Computed values

hybrid DFT (HSE06) run on tetragonal Sr2OSe (P4/nmm) finished: calculated least direct gap = 3.42 eV, calculated band gap with spin-orbit coupling = 3.36 eV
DFT (r2SCAN) run on Sr0.333Ca0.667Ta2O6 (Pnma), configurationally random alloy finished: volume = 13 Å³ per atom
r²SCAN+rVV10 run on monoclinic PbPt2RaFr3Sb3 (Pm) finished: calculated least direct gap = 0.84 eV
DFT (r2SCAN) run on Tl3Mn2PaS6 (C2/m) finished: mean electron mass = 0.92 electron masses
DFT (r2SCAN) run on hexagonal Ru3Ta (P-6m2), point defect He_i finished: binding energy of one added He atom = -4.27 eV, volume that one added He atom takes up = 5.4 Å³, change of the cell's net moment with one He atom added = 0.00 μB
DFT (r2SCAN) run on RaRu2Xe5F22 (Fmmm) finished: energy of formation = -1.6 eV per atom
r²SCAN with HSE06 band edges run on orthorhombic Ir2S3 (Pbcn), point defect S_i finished: unpaired electrons (charge +2) = 0.00, unpaired electrons (charge +1) = 1, unpaired electrons (charge 0) = 0.00
r²SCAN+U run on Ba2MgV2Si4O14 (P1) finished: shear modulus = 42.2 GPa, Young's modulus = 108 GPa, Poisson ratio = 0.28, density = 3.97 g/cm³, hydrostatic bulk modulus = 76.8 GPa, universal anisotropy index = 0.99
r²SCAN+rVV10 shifted to the HSE06 gap run on NaGdBr4 (P-1) finished: refractive index at 589 nm (at 29° from b) = 1.87, refractive index at 589 nm (at 48° from a) = 1.90, refractive index at 589 nm (at 30° from c) = 1.91
DFT (PBEsol) run on rhombohedral NiSrBr6 (R-3m) (remark: without LO-TO splitting) finished: top optical phonon = 260 cm⁻¹
r²SCAN+rVV10 run on triclinic Au2Se6As2F12 (P-1) finished: electron mass (at 10° from [1−10]) = 0.81 m_e, electron mass (at 26° from a) = 5.2 m_e, electron mass (at 19° from the normal to the ab plane) = 17 m_e
r²SCAN and r²SCAN+rVV10 run on tetragonal AlInZnSe4 (I-4) finished: static permittivity = 9
hybrid DFT (HSE06) run on monoclinic Cd6Te5Se (Cm), (010) plane strained biaxially by +1.5% finished: lowest optical phonon at the zone centre (negative if imaginary) = 29.27 cm⁻¹
DFT (r2SCAN) run on monoclinic HfAg3F7 (Cm) finished: lowest optical phonon at the zone centre (negative if imaginary) = 19.81 cm⁻¹
r²SCAN+rVV10 run on monoclinic MoTa2Te6 (Cm) finished: states at Fermi level with spin-orbit coupling = 0.62 per eV per atom
hybrid DFT (HSE06) run on alpha-Al2O3 (R-3c), Ca on Al's site next to Ge on Al's site finished: net spin moment (charge +2) = 2 μB, net spin moment (charge +1) = 1 μB, net spin moment (charge 0) = 0 μB, net spin moment (charge -2) = 0 μB